* Cu2BeSnSe4 (I-4), Sn vacancy: HSE (2+/+) double donor level above the valence band 0.24 eV, (2+/+) double donor level below the conduction band 0.95 eV, (-/2-) double acceptor level above the valence band 0.77 eV, (-/2-) double acceptor level below the conduction band 0.42 eV
* C-type Y$_{2}$O$_{3}$, Ge incorporated on the Y sublattice complexed with Zr incorporated on the Y sublattice: PBE0 (2+/0) transition level above the valence band 3.69 eV, (0/-) acceptor level above the valence band 5.21 eV, (-/2-) double acceptor level above the valence band 5.47 eV
* VZn$_{2}$BiO$_{6}$ (#2), antisite Bi on the Zn sublattice, Wyckoff position 2i (0.28, 0.91, 0.59): DD-RSH-CAM (remark: further charges may be stable) (3+/2+) triple donor level above the valence band 1.49 eV, (3+/2+) triple donor level below the conduction band 3.69 eV, (2+/+) double donor level above the valence band 1.53 eV, (2+/+) double donor level below the conduction band 3.65 eV
* Al$_{2}$CaSr$_{5}$O$_{8}$F$_{2}$ (#42), vacancy on the F sublattice: HSE (+/0) donor level above the valence band 3.52 eV, (+/0) donor level below the conduction band 2.47 eV, (0/-) acceptor level above the valence band 4.75 eV, (0/-) acceptor level below the conduction band 1.25 eV